Within DFT-r2SCAN, cubic Ba₄IrPb₁₂ (space group Im-3m) is found to have a unit cell volume (34 atoms) of 1084 Å³. trigonal AuCsNa (space group P-3m1) was studied in r2SCAN+rVV10, where its unit cell volume (6 atoms) equals 269.1 Å³. Within PET-OMAD-S (machine-learned potential), monoclinic AlInN₆Sc₄ (space group Cm) is found to have a unit cell volume of 262.3 Å³, a number of formula units Z of 2 and a volume per atom of 10.93 Å³. Within r2SCAN+rVV10, tiemannite (mercury selenide) is found to have a unit cell volume (8 atoms) of 233.9 Å³. Within DFT-PBEsol, zincblende magnesium sulfide is found to have a unit cell volume of 180.2 Å³ and a number of atoms in the cell of 8. Within SOGGA, trigonal Ag₃Li₂Lu (space group P-3m1) is found to have a unit cell volume of 104.9 Å³, a number of formula units Z of 1 and a volume per atom of 17.49 Å³. Within DFT-r2SCAN, monoclinic calcium pyrovanadate (space group C2/m) is found to have a unit cell volume of 323.4 Å³, a number of formula units Z of 2 and a volume per atom of 14.70 Å³. Within AM05, B2 ScRu (space group Pm-3m) is found to have a unit cell volume of 31.77 Å³ and a number of atoms in the cell of 2. 1T-HfS2 (space group P-3m1) was studied in optB88-vdW, where its unit cell volume (Z = 1) equals 66.89 Å³. Within vdW-DF3-opt2, cubic Co₂MnSn (space group Fm-3m) is found to have a unit cell volume of 209.4 Å³ and a number of formula units Z of 4. Within DFT-r2SCAN, Cu5Si (space group Amm2) is found to have a unit cell volume (12 atoms) of 139.2 Å³ and a volume per atom of 11.60 Å³. Within B3LYP, Y-124 (Y124) is found to have a unit cell volume (Z = 2) of 423.6 Å³. orthorhombic O₃ScTi (space group Pmn2₁) was studied in DFT-PBEsol, where its unit cell volume (20 atoms) equals 192.4 Å³ and its volume per atom equals 9.620 Å³. Within HSE06+D3, triclinic C₄H₂₀Cl₆Ir₂O₆ (space group P-1) is found to have a unit cell volume of 421.4 Å³ and a number of atoms in the cell of 38. Within PET-OMat-S (machine-learned potential), monoclinic Al₆CoPt (space group Cm) is found to have a unit cell volume of 244.9 Å³ and a number of formula units Z of 2. NbCo2Cu (space group P4/mmm) was studied in MACE-MPA-0 (machine-learned potential), where its unit cell volume equals 51.94 Å³ and its number of atoms in the cell equals 4. hexagonal cesium bromide (space group P6₃/mmc) was studied in DFT-HSE06, where its unit cell volume equals 198.5 Å³, its number of formula units Z equals 2 and its volume per atom equals 49.62 Å³. tetragonal GaInSe₄Zn (space group I-4) was studied in r2SCAN+rVV10, where its unit cell volume (14 atoms) equals 352.4 Å³ and its volume per atom equals 25.17 Å³. tetragonal AuCMnSc₂ (space group P4/mmm) was studied in PET-OMat-S (machine-learned potential) (remark: not the ground state), where its unit cell volume equals 77.66 Å³ and its number of formula units Z equals 1. orthorhombic CClLuN₂ (space group Cccm) was studied in DFT-PBE, where its unit cell volume equals 324.4 Å³ and its number of formula units Z equals 4. hexagonal Cd₂Yb (space group P6₃/mmc) was studied in DFT-r2SCAN, where its unit cell volume (Z = 4) equals 289.8 Å³. Within PBE+D3(BJ), rhombohedral BiC₂Nb (space group R3m) is found to have a unit cell volume (hexagonal axes) of 220.1 Å³ and a number of atoms in the cell of 12. monoclinic S₂SnTe₂Zr (space group C2/m) was studied in rev-vdW-DF2, where its unit cell volume equals 311.7 Å³ and its number of formula units Z equals 2. rhombohedral MnPb₂Te₄ (space group R-3m) was studied in rev-vdW-DF2, where its unit cell volume (hexagonal axes) equals 656.5 Å³ and its number of atoms in the cell equals 21.